Task: estimate the r2SCAN result for monoclinic Sr4Ag2HgCd3V6O24 (space group C2/c).
Answer: unit-cell volume 2219 Å³, number of formula units Z 4 and volume per atom 13.87 Å³

Task: estimate the PET-OMat-S (machine-learned potential) result for monoclinic Hf6TaB7 (space group C2/m).
Answer: conventional cell volume 385.6 Å³ and number of formula units Z 2

Task: estimate the PBEsol result for cubic Li2MgPb (space group Fm-3m).
Answer: conventional cell volume (16 atoms) 306.9 Å³

Task: estimate the LDA result for rhombohedral RbScSe2 (space group R-3m).
Answer: unit cell volume (hexagonal axes, 12 atoms) 306.9 Å³ and volume per atom 25.58 Å³

Q: What does PBEsol give for GaSbSTe2 (space group Imm2)?
A: The unit cell volume is 510.3 Å³ and the number of atoms in the cell is 20.

Q: What does PET-MAD-S 1.6+D3(BJ) (machine-learned potential) give for perovskite caesium cadmium fluoride?
A: The unit cell volume is 88.50 Å³ and the number of formula units Z is 1.

Q: What does PBEsol give for triclinic YTiAu6 (space group P1)?
A: The cell volume V (Z = 1) is 142.4 Å³.

Q: What does r2SCAN give for tetragonal NaBOB (NaBC4O8) (space group P4/nbm)?
A: The volume of the conventional unit cell is 320.6 Å³ and the number of atoms in the cell is 28.

Q: What does vdW-DF-cx give for trigonal PbHgTe2 (space group P3m1)?
A: The conventional cell volume is 160.7 Å³, the number of atoms in the cell is 4 and the volume per atom is 40.17 Å³.

Q: What does revPBE give for Ti3Sn (space group Pm-3m)?
A: The conventional cell volume is 73.68 Å³ and the number of atoms in the cell is 4.

Task: estimate the rev-vdW-DF2 result for orthorhombic sulfur(IV) oxide (SO2) (space group Aea2).
Answer: volume of the conventional unit cell 213.7 Å³ and number of formula units Z 4

Q: What does r2SCAN give for tetragonal La2FeIr4Si3 (space group P-4m2) (remark: not the ground state)?
A: The cell volume (10 atoms) is 176.4 Å³.

Q: What does r2SCAN give for trigonal LiSiC (space group P-3m1)?
A: The conventional cell volume (Z = 2) is 75.18 Å³ and the volume per atom is 12.53 Å³.

Q: What does PBEsol give for SrCa4CdSe6 (space group C2/m)?
A: The volume of the unit cell is 613.5 Å³ and the number of atoms in the cell is 24.

Q: What does r2SCAN give for trigonal BaAl2Si2 (space group P-3m1)?
A: The unit-cell volume (5 atoms) is 121.1 Å³.

Q: What does SevenNet-0 (machine-learned potential) give for trigonal CsInTe (space group P3m1)?
A: The conventional cell volume is 143.6 Å³, the number of atoms in the cell is 3 and the volume per atom is 47.86 Å³.